Formula & Symmetry & System & Method & Remark & Mean electron velocity over the first 50 nm of travel (E = 100 kV/cm) [10⁷ cm/s] & Electron mobility parallel to the electric field (Monte Carlo) [cm2/V·s] \\
\hline
Cu$_2$CdSiSe$_4$ & #121 & bands: hse06, direction: fastest, kelvin: 300, field: 100, length: 50, deformation: 2 & ensemble Monte Carlo (on r2SCAN's valleys corrected by HSE06, with an input set by hand) & with an input chosen by hand & 3.08 & 1200 \\